First-principles data

We ran MEAM (force field) on CoFe₇ in Fm3̄m and found that its cell volume V (Z = 4) is 373.8 Å³ and its volume per atom is 11.68 Å³. We ran LDA on Ga₂Ge₂Te₅ in P3̄m1 and found that its cell volume V is 226.7 Å³ and its number of atoms in the cell is 9.